{"formula": "PtNiBa2Ge6", "sg": "Amm2, No. 38", "xc": "r2SCAN", "cell volume [Å³]": 418.9, "number of atoms in the cell": 20}
{"formula": "Al2CoMn", "sg": "P4/mmm, No. 123", "xc": "PBEsol", "cell volume [Å³]": 47.07, "number of atoms in the cell": 4}
{"formula": "MgLaLuO4", "sg": "I4mm", "xc": "PBEsol", "cell volume [Å³]": 173.6, "number of formula units Z": 2}
{"formula": "AuCu2PS4", "sg": "I-42m, No. 121", "xc": "HSE06+D3", "cell volume (Z = 2) [Å³]": 283.8}
{"formula": "Au3CuTi2", "sg": "P4mm, No. 99", "xc": "r2SCAN", "cell volume [Å³]": 96.17, "number of atoms in the cell": 6, "volume per atom [Å³]": 16.03}
{"formula": "SnIF", "sg": "P21", "xc": "r2SCAN", "cell volume (Z = 2) [Å³]": 175.1}
{"formula": "Ca3PCl3", "sg": "Cmmm, No. 65", "xc": "BEEF-vdW", "cell volume (Z = 2) [Å³]": 379.4}
{"formula": "CoVTa2", "sg": "Fm-3m, No. 225", "xc": "r2SCAN", "cell volume (16 atoms) [Å³]": 239.2}
{"formula": "SnKRbSe2S", "sg": "P-1, No. 2", "xc": "r²SCAN+rVV10", "cell volume [Å³]": 398.9, "number of atoms in the cell": 12, "volume per atom [Å³]": 33.24}
{"formula": "Mg5CaSe6", "sg": "C2/m, No. 12", "xc": "r2SCAN", "cell volume (24 atoms) [Å³]": 514.4}
{"formula": "TiMn2Tl2Se4", "sg": "C2/m, No. 12", "xc": "r2SCAN", "cell volume (18 atoms) [Å³]": 438.3, "volume per atom [Å³]": 24.35}
{"formula": "MoTi", "sg": "Pmmn, No. 59", "xc": "r2SCAN", "cell volume [Å³]": 128.7, "number of formula units Z": 4}
{"formula": "PtGe", "sg": "P2_13, No. 198", "xc": "PBE", "cell volume (8 atoms) [Å³]": 134.5}
{"formula": "Ga4P3N", "sg": "Cm, No. 8", "xc": "PET-OMAD-S (machine-learned potential)", "cell volume (16 atoms) [Å³]": 283.9}
{"formula": "FeLiC2O6", "sg": "R32, No. 155", "xc": "PET-OMat-S (machine-learned potential)", "cell volume (hexagonal axes, 30 atoms) [Å³]": 302.6}
{"formula": "ScSbTe3", "sg": "R3m, No. 160", "xc": "PBE+D3(BJ)", "cell volume (hexagonal axes, 15 atoms) [Å³]": 447.3}
{"formula": "Sn8Pd5Au3", "sg": "Pm, No. 6", "xc": "PBEsol", "cell volume (16 atoms) [Å³]": 329.9}
{"formula": "Pt2Mo", "sg": "Immm, No. 71", "xc": "PET-MAD-S 1.6 (machine-learned potential)", "cell volume [Å³]": 90.86, "number of atoms in the cell": 6}
{"formula": "Pd2ZrMgSb2", "sg": "I-42d, No. 122", "xc": "r2SCAN", "cell volume [Å³]": 509.5, "number of atoms in the cell": 24, "volume per atom [Å³]": 21.23}
{"formula": "BiAcTe", "sg": "P4/nmm, No. 129", "xc": "r2SCAN", "cell volume (Z = 2) [Å³]": 214.5}
{"formula": "TiCrNaO4", "sg": "P2_1/c, No. 14", "xc": "r2SCAN", "cell volume [Å³]": 568.4, "number of atoms in the cell": 56}
{"formula": "Al4ScY", "sg": "F-43m, No. 216", "xc": "PBEsol", "cell volume [Å³]": 451.9, "number of formula units Z": 4}
{"formula": "Ru3CaSi2", "sg": "P6/mmm, No. 191", "xc": "r2SCAN", "cell volume [Å³]": 97.32, "number of atoms in the cell": 6}
{"formula": "SnRu3C", "sg": "Pm-3m, No. 221", "xc": "r2SCAN", "cell volume [Å³]": 67.52, "number of atoms in the cell": 5, "volume per atom [Å³]": 13.50}
{"formula": "Ta10TiZr", "sg": "C2/m, No. 12", "xc": "PBEsol", "cell volume (24 atoms) [Å³]": 428.9}
{"formula": "TiAl3-type Pd3Ta", "xc": "PBE+D3", "cell volume [Å³]": 120.2, "number of formula units Z": 2}
{"formula": "Os", "sg": "P6_3/mmc, No. 194", "xc": "PET-OMAD-S (machine-learned potential)", "cell volume [Å³]": 27.75, "number of atoms in the cell": 2, "volume per atom [Å³]": 13.88}
{"formula": "Y2Rb3SbTe6", "sg": "C2/m, No. 12", "xc": "r²SCAN+rVV10", "cell volume (24 atoms) [Å³]": 885.6}
{"formula": "AlNiPdHf", "sg": "P-3m1, No. 164", "xc": "SevenNet-0 (machine-learned potential)", "cell volume (Z = 2) [Å³]": 126.8}
{"formula": "PtIrGe2Si2", "sg": "C2/m, No. 12", "xc": "mBEEF", "cell volume (Z = 2) [Å³]": 194.3}
{"formula": "CaAs2O4", "sg": "I4/mmm, No. 139", "xc": "SCAN", "cell volume [Å³]": 179.7, "number of formula units Z": 2, "volume per atom [Å³]": 12.83}
{"formula": "Sn2Sr5N6", "sg": "C2/c, No. 15", "xc": "HSE06", "cell volume (52 atoms) [Å³]": 1002}